Task: estimate the r2SCAN+rVV10 result for AuN2Te (P-1).
Answer: compression modulus 11 GPa

Task: estimate the r2SCAN+rVV10 result for rhombohedral PbSnTe2 (R-3m, #166).
Answer: lattice thermal conductivity along the most conductive direction at room temperature (BTE, r2SCAN) 1.13 W/mK

Q: What does DFT (r2SCAN) give for hexagonal V4CP2 (P-62m, #189)?
A: The resistivity × MFP, worst axis is 27.7 ×10⁻¹⁶ Ω m² and the transport spin polarization is 5 %.

Task: estimate the DFT (r2SCAN) result for orthorhombic Sr2GaSi (Amm2, #38).
Answer: elastic stiffness constant C44 28.2 GPa, elastic stiffness constant C55 28.8 GPa and elastic stiffness constant C66 40.0 GPa

Task: estimate the DFT (r2SCAN) result for trigonal RhPt7Cu4 (P-3m1, #164).
Answer: average Bader volume of Rh 13.8 Å3, average Bader volume of Pt 16.0 Å3 and average Bader volume of Cu 10.8 Å3

Q: What does PET-MAD-S 1.6 (machine-learned potential) give for Fr2Na3ICl4 (Cm)?
A: The Voigt–Reuss–Hill shear modulus is 6.78 GPa, the aggregate Young's modulus Y (VRH) is 17.94 GPa, the maximum zone-centre phonon frequency ω_max of the modelled cell is 199.3 1/cm, the alloy formation enthalpy from the C2/m parent compounds Fr2Na3I5 and Fr2Na3Cl5 is 17.70 meV/atom, the Poisson's ratio νH in the Hill approximation is 0.323 and the polycrystalline longitudinal elastic wave velocity vl is 2.596 km s⁻¹.

Q: What does DFT (r2SCAN) give for breathing pyrochlore CuInCr4Se8 (temp. 600 K)?
A: The frequency ω at which the normalized cumulative κL reaches 50% is 43 1/cm and the frequency ω at which the normalized cumulative κL reaches 90% is 101 1/cm.

Task: estimate the DFT (r2SCAN) result for SrYbSi4N7 (P63mc).
Answer: net magnetization 0.077 T

Task: estimate the PET-OMAD-S (machine-learned potential) result for hexagonal Mg4IrRhSn2 (P-6m2, #187).
Answer: lowest optical phonon frequency at Γ (imaginary shown as negative) 64.06 1/cm

Q: What does hybrid DFT (HSE06) give for orthorhombic In2AlBAs4 (Amm2, #38)?
A: The lowest optical phonon frequency at Γ (imaginary shown as negative) is 48.96 1/cm.

Task: estimate the DFT (r2SCAN) result for amorphous Si82Ti12Na6 oxide (remark: a learned potential made the glass).
Answer: total dielectric constant (electronic + ionic) 4.920

Task: estimate the GAM result for hexagonal Y2CS (P6_3/mmc, #194).
Answer: computed HOMO-LUMO gap 0.000 eV

Task: estimate the DFT (r2SCAN) result for hexagonal HfTiInC (P-6m2, #187).
Answer: magnitude of e²qQ/h at the Ti site 12.6 MHz, frequency of the uppermost Ti NQR line 2.71 MHz, electric field gradient Vzz at C 0.27 ×10²¹ V/m² and (Vxx − Vyy)/Vzz at the C site 0.00

Q: What does hybrid DFT (HSE06) give for orthorhombic Ce4N2Se3 (Pnma, #62)?
A: The computed direct band gap is 1.79 eV.

Task: estimate the r2SCAN+rVV10 result for hexagonal CaAgSb (P6_3mc, #186).
Answer: E_hull 6 meV/atom, E_coh 3.53 eV/atom, ρ 6.08 g/cm³ and formation energy per atom including spin-orbit coupling -0.799 eV/atom

Task: estimate the DFT (r2SCAN) result for Mg2FeCoGe2 (Ibam).
Answer: average QTAIM charge of Mg 1.59 e, average QTAIM charge of Fe -0.09 e, average QTAIM charge of Co -0.29 e and average QTAIM charge of Ge -1.41 e